[r²SCAN] PtY4S2 (#63), (001) facet, terminated by a half layer of YPt, with Y beneath: outward shift δz of outer Y atoms with respect to mid-slab = -0.15 angstrom, outward shift δz of outer Pt atoms with respect to mid-slab = -0.74 angstrom
[r²SCAN] Ga2ZnMg8 (#12), (001) facet, Mg-terminated, with Ga beneath: outward shift δz of outer Mg atoms with respect to mid-slab = -0.56 angstrom
[r²SCAN] PdYGe (#44), (100) facet, PdYGe-terminated, with PdYGe beneath: outward shift δz of outer Y atoms with respect to mid-slab = -0.14 angstrom
[r²SCAN] Ag2Te4O11 (#2), (010) facet, terminated by a half layer of O, with a half layer of O and O beneath: outward shift δz of outer O atoms with respect to mid-slab = -0.31 angstrom
[r²SCAN] Sn3Gd8O8 (#12), (100) facet, terminated by a half layer of Sn, with O beneath: outward shift δz of outer Sn atoms with respect to mid-slab = -0.05 angstrom
[r²SCAN] NiCaSi2 (#63), (110) facet, Ca-terminated, with Si beneath: outward shift δz of outer Ca atoms with respect to mid-slab = -0.09 angstrom
[r²SCAN] Bi2Sr2O5 (#62), (100) facet, O-terminated, with Bi beneath: outward shift δz of outer O atoms with respect to mid-slab = -0.16 angstrom
[r²SCAN+rVV10] SnBa2Te5 (#62), (011) facet, Ba-terminated, with 2 Te beneath: outward shift δz of outer Ba atoms with respect to mid-slab = -0.37 angstrom
[r²SCAN] Cu3Mn (#139), (112) facet, Cu3Mn-terminated, with Cu3Mn beneath: outward shift δz of outer Cu atoms with respect to mid-slab = -0.06 angstrom, outward shift δz of outer Mn atoms with respect to mid-slab = 0.09 angstrom
[r²SCAN] VGaMg2N4 (#31), (110) facet, Ga-terminated, with N beneath: outward shift δz of outer Ga atoms with respect to mid-slab = -0.35 angstrom
[r²SCAN+rVV10] PdNbKTe3 (#11), (001) facet, Te-terminated, with Te and Nb beneath: outward shift δz of outer Te atoms with respect to mid-slab = 0.32 angstrom
[r²SCAN] FeCa6N5 (#193), (10-12) facet, Ca-terminated, with N, Ca, N, Ca and N beneath: outward shift δz of outer Ca atoms with respect to mid-slab = -0.09 angstrom
[r²SCAN] PdRh2Sc4 (#166), (0001) facet, Sc-terminated, with Rh beneath: outward shift δz of outer Sc atoms with respect to mid-slab = -0.05 angstrom
[r²SCAN] NbMnP (Pnma), (001) surface, ending in Mn over P: outward shift δz of outer Mn atoms with respect to mid-slab = 0.11 angstrom
[r²SCAN] NbHf4C4 (#87), (001) facet, NbHf4C4-terminated, with NbHf4C4 beneath: outward shift δz of outer Hf atoms with respect to mid-slab = -0.08 angstrom, outward shift δz of outer C atoms with respect to mid-slab = 0.04 angstrom, outward shift δz of outer Nb atoms with respect to mid-slab = -0.14 angstrom
[r²SCAN] PtNa2C2 (#164), (10-10) facet, Na-terminated, with PtC2 beneath: outward shift δz of outer Na atoms with respect to mid-slab = -0.21 angstrom
[r²SCAN] LaOs4B4 (P42/n), (100) surface, ending in half a plane of La over Os: outward shift δz of outer La atoms with respect to mid-slab = -0.20 angstrom
[r²SCAN] Ti2HfC2 (#166), (0001) facet, Ti-terminated, with C beneath: outward shift δz of outer Ti atoms with respect to mid-slab = -0.05 angstrom
[r²SCAN] V6O11 (#2), (102) facet, terminated by a half layer of O, with a half layer of O and 2 O beneath: outward shift δz of outer O atoms with respect to mid-slab = -0.01 angstrom
[r²SCAN] Ca5Pd2 (C2/c), (001) surface, ending in CaPd over Ca: outward shift δz of outer Ca atoms with respect to mid-slab = -0.03 angstrom, outward shift δz of outer Pd atoms with respect to mid-slab = -0.27 angstrom
[r²SCAN] zinc-blende MnSe (F-43m), (110) surface, ending in MnSe over MnSe: outward shift δz of outer Mn atoms with respect to mid-slab = -0.55 angstrom, outward shift δz of outer Se atoms with respect to mid-slab = 0.15 angstrom
[r²SCAN] LaNiSb (F-43m), (100) surface, ending in half a plane of Ni over LaSb: outward shift δz of outer Ni atoms with respect to mid-slab = -0.85 angstrom
[r²SCAN] ScKO2 (#166), (10-11) facet, terminated by a half layer of K, with O beneath: outward shift δz of outer K atoms with respect to mid-slab = 0.69 angstrom
[r²SCAN] orthorhombic indium tungstate, (100) facet, O-terminated, with O and WO beneath: outward shift δz of outer O atoms with respect to mid-slab = -0.19 angstrom